With r2SCAN with HSE06 band edges, we obtain for Cd on S's site in Mg4CdS5 (space group I-4m2) (site 4f at 0 0.5 0.05, in the growth that favours it most) a formation energy at the VBM for charge state +4 of -1.11 eV, a formation energy at the VBM for charge state +3 of -1.27 eV, a formation energy at the VBM for charge state +2 of -1.11 eV, a formation energy at the VBM for charge state +1 of 1.09 eV, a formation energy at the VBM for charge state 0 of 3.55 eV and a formation energy at the VBM for charge state -1 of 7.13 eV.
Calculations on rhombohedral CrSb3S8 (space group R-3m) with r2SCAN+rVV10 yield an E_f of -0.44 eV atom⁻¹.
With r2SCAN, we obtain for orthorhombic KBeCrS3 (space group Cmcm) an energy above the convex hull of 0.0 meV per atom, a crystal binding energy relative to isolated atoms of 4.08 eV atom⁻¹ and a mass density of 2.79 g/cm³.
Calculations on monoclinic K3TlIn2Cl6 (space group C2/m) with r2SCAN+rVV10 yield a normalized first moment of the occupied In 5s projected density of states about the VBM of -1.87 eV, an indium 5p occupation number per atom of 0.8, a chlorine 3p occupation number per atom of 5.6 and a normalized first moment of the occupied Cl 3p projected density of states about the VBM of -2.22 eV.
Calculations on the Al-terminated vanadium aluminum carbide (0001)–scandium trialuminide (111) interface with r2SCAN+rVV10 yield a reversible work per unit area to separate the interface into two free surfaces of 2.47 J m-2, an adhesion energy Wad (capped at twice the metal's surface energy) of 2.47 J m-2, a θc of 49.8 deg and an equilibrium interface separation deq of 2.41 Å.
Calculations on monoclinic K2Zn2O3 (space group P2_1/c) with r2SCAN yield an average net Bader charge per K atom of 0.81 e, an average net Bader charge per Zn atom of 1.22 e and an average net Bader charge per O atom of -1.35 e.
With r2SCAN with HSE06's shift, we obtain for a-Se-P (8 at.% P, balance Se) (remark: a learned potential made the glass; this method failed a lab check: Tauc gap, between like materials) a theoretical Tauc gap energy ET of 1.503 eV.
With r2SCAN, we obtain for Ti2Pd2GaAl (space group P-6m2) a principal component of the electric field gradient at the titanium site of -3.91 ×10²¹ V/m², a (Vxx − Vyy)/Vzz at the Ti site of 0.02, an absolute value of the nuclear quadrupole coupling constant of titanium of 23.4 MHz, a highest Ti NQR frequency of 5.01 MHz, a principal component of the electric field gradient at the gallium site of 8.56 ×10²¹ V/m² and a (Vxx − Vyy)/Vzz at the Ga site of 0.01.